crystal & space group & system & theory & result \\
\hline
orthorhombic Nd$_3$Si$_2$O$_8$Cl & Pnma, no. 62 & - & r2SCAN & maximum phonon wavenumber 1041 cm-1; frequency of the uppermost LO branch as q → 0 1031 cm-1; average phonon frequency ⟨ω⟩ 395 cm-1; Debye temp. (from avg. phonon frequency) 757 K; maximum phonon gap 192 cm-1; ZPE 73.4 meV atom⁻¹ \\
HfZrMoAu & P4mm & - & r2SCAN & formation energy from the elements -0.4 eV atom⁻¹ \\
trigonal TiMo$_3$S$_5$Se$_3$ & P3m1, no. 156 & constrained to the TiSn$_3$S$_5$Se$_3$ lattice & HSE06 & calculated bandgap energy 0.0 eV \\
cubic Hf-Nb-Fe compound HfNbFe$_2$ & Fm-3m, no. 225 & - & r2SCAN & Im ε$_{inter}$ at ħω = 3 eV 20; Im ε$_{inter}$ at ħω = 5 eV 12 \\
Ta2CoP & Amm2 & - & PBEsol & lowest optical-branch frequency at the BZ center (negative for an imaginary mode) 126.2 cm-1 \\
tetragonal BaCo$_2$P$_2$ (barium cobalt phosphide) & I4/mmm, no. 139 & - & r2SCAN & absolute value of the nuclear quadrupole coupling constant of cobalt 18.3 MHz; Co NQR frequency ν$_{NQR}$ (highest line) 3.92 MHz; principal EFG component V$_{zz}$ at the P site 0.11 ×10²¹ V/m²; asymmetry parameter η of the P EFG tensor 0.00 \\
triclinic YO$_2$ (yttrium oxide) & P-1, no. 2 & - & r2SCAN & elastic constant C$_{45}$ 5.2 GPa; elastic constant C$_{46}$ 8.1 GPa; elastic constant C$_{56}$ 12.1 GPa \\
L12 TaRh3 & Pm-3m & -1.2% uniaxial strain along [110] & r2SCAN & mass per unit volume 14.18 g/cc; mean nearest-neighbour distance 2.699 Å; minimum first-shell distance around Rh 2.699 Å; longest Rh–neighbour distance in the first coordination sphere 2.735 Å; average Poisson strain 0.292 % \\
monoclinic NbMoS$_3$ (niobium molybdenum sulfide) & P2$_1$/m, no. 11 & - & r2SCAN & Im ε$_{inter}$ at ħω = 3 eV 11; Im ε$_{inter}$ at ħω = 5 eV 10 \\
orthorhombic Al$_4$TiSnO$_{10}$ (aluminum titanium tin oxide) & Amm2, no. 38 & - & PBEsol & volume per atom 11 Å³ per atom \\
trigonal BaPdTeO$_6$ & P312, no. 149 & F at the O position, host decomposition products as atomic reservoirs & r2SCAN with HSE06 band edges & ΔE$_f$(q = +1) with the Fermi energy at the VBM -0.79 eV; ΔE$_f$(q = 0) with the Fermi energy at the VBM 1.03 eV; ΔE$_f$(q = -1) with the Fermi energy at the VBM 3.98 eV \\
trigonal ZrMo$_2$O$_8$ (zirconium molybdate) & P-3m1, no. 164 & - & r2SCAN+rVV10 & hole effective mass m$_h$* harmonically averaged over directions 3.184 m_e \\